At the hybrid DFT (HSE06) level, a Ge substitutional on La in amorphous lanthanum-aluminum-oxygen (20 at.% La, 20 at.% Al and 60 at.% O) (remark: this method failed its lab check; a learned potential made the glass) shows a σ[ε(+1/0)] over sites, level referenced to the VBM of 0.41 eV, a σ[ε(0/-1)] over sites, level referenced to the VBM of 0.29 eV and a σ[ε(+1/-1)] over sites, level referenced to the VBM of 0.33 eV. At the hybrid DFT (HSE06) level, a Si substitutional on Ti in amorphous strontium-titanium-oxygen (20 at.% Sr, 20 at.% Ti and 60 at.% O) (remark: this method failed its lab check; a learned potential made the glass; the carrier often lies away from the defect) shows a σ[ε(0/-1)] over sites, level referenced to the VBM of 0.16 eV and a σ[ε(-1/-2)] over sites, level referenced to the VBM of 0.14 eV. According to hybrid DFT (HSE06), a Gd substitutional on La in amorphous lanthanum-silicon-oxygen (18.2 at.% La, 18.2 at.% Si and 63.6 at.% O) (remark: this method failed its lab check; a learned potential made the glass; the carrier often lies away from the defect) has a σ[ε(0/-1)] over sites, level referenced to the VBM of 0.33 eV. According to hybrid DFT (HSE06), interstitial B in amorphous HfSiO4 (remark: this method failed its lab check; a learned potential made the glass) has a σ[ε(+3/+2)] over sites, level referenced to the VBM of 0.34 eV, a σ[ε(+2/+1)] over sites, level referenced to the VBM of 0.61 eV and a σ[ε(+3/+1)] over sites, level referenced to the VBM of 0.31 eV. According to hybrid DFT (HSE06), an Os substitutional on Mg in amorphous aluminum-magnesium-oxygen (28.6 at.% Al, 14.3 at.% Mg and 57.1 at.% O) (remark: this method failed its lab check; a learned potential made the glass) has a σ[ε(+3/+2)] over sites, level referenced to the VBM of 0.32 eV, a σ[ε(+2/+1)] over sites, level referenced to the VBM of 0.42 eV, a σ[ε(+1/0)] over sites, level referenced to the VBM of 0.34 eV and a σ[ε(0/-1)] over sites, level referenced to the VBM of 0.46 eV. According to hybrid DFT (HSE06), a Ta substitutional on Si in amorphous silicon-nitrogen-oxygen (36.4 at.% Si, 18.2 at.% N and 45.5 at.% O) (remark: this method failed its lab check in oxides; a learned potential made the glass; HSE06 spreads holes too much in silica) has a σ[ε(+1/0)] over sites, level referenced to the VBM of 0.29 eV and a σ[ε(0/-1)] over sites, level referenced to the VBM of 0.66 eV. According to hybrid DFT (HSE06), an Au substitutional on Al in amorphous aluminum-nitrogen (50 at.% Al and 50 at.% N) (remark: this method failed its lab check in oxides; a learned potential made the glass) has a σ[ε(+1/0)] over sites, level referenced to the VBM of 0.16 eV, a σ[ε(0/-1)] over sites, level referenced to the VBM of 0.30 eV, a σ[ε(-1/-2)] over sites, level referenced to the VBM of 0.38 eV and a σ[ε(0/-2)] over sites, level referenced to the VBM of 0.31 eV. At the hybrid DFT (HSE06) level, a Br substitutional on N in amorphous silicon-nitrogen-oxygen (40 at.% Si, 40 at.% N and 20 at.% O) (remark: this method failed its lab check in oxides; a learned potential made the glass; the carrier often lies away from the defect) shows a σ[ε(+2/+1)] over sites, level referenced to the VBM of 1.21 eV, a σ[ε(+1/0)] over sites, level referenced to the VBM of 0.65 eV and a σ[ε(0/-1)] over sites, level referenced to the VBM of 0.40 eV.